Calculated properties

* monoclinic Tl2Cu2US4 in C2/m, no. 12: r²SCAN heat of formation -0.92 eV per atom
* Ta4Nb3 in R-3m: r²SCAN heat of formation 0.00 eV per atom
* tetragonal CuAu5Si in P4/mmm, no. 123: r²SCAN heat of formation 0.01 eV per atom
* orthorhombic CoPdP in Pnma, no. 62: r²SCAN heat of formation -0.50 eV per atom
* monoclinic Cu8TeS4 in Cm, no. 8: r²SCAN heat of formation -0.15 eV per atom
* tetragonal RbU2O6 in P4mm, no. 99: r²SCAN heat of formation -3.20 eV per atom
* orthorhombic ScKSnS4 in Imma, no. 74: GGA-PBEsol heat of formation -1.07 eV per atom
* monoclinic BaAgSn2S6 in C2/c, no. 15: r2SCAN+rVV10 heat of formation -0.77 eV per atom
* monoclinic Y2Pd2In3 in C2/m, no. 12: r²SCAN heat of formation -0.76 eV per atom
* cubic lithium tetracyanoborate in P-43m, no. 215: r²SCAN heat of formation -0.07 eV per atom
* NiTi0.75Mn0.25O3 in R-3, random alloy: r2SCAN+U heat of formation -2.27 eV per atom
* Cr(C3H6O)2(SCN)2 in P-1: r2SCAN+rVV10 heat of formation -0.27 eV per atom
* Li2Mn3Si3O10 in C2/c: HSE06 heat of formation -2.51 eV per atom
* tetragonal ordered Ca3Sn0.5Ge0.5O in P4/mmm, no. 123, 1/1 SL: SevenNet-l3i5+D3(BJ) (machine-learned potential) heat of formation -1.71 eV per atom
* cubic LiZrCoSi in F-43m, no. 216: GGA-PBEsol heat of formation -0.64 eV per atom
* tetragonal La5Pt2Sn in I4/mcm, no. 140: r²SCAN heat of formation -0.95 eV per atom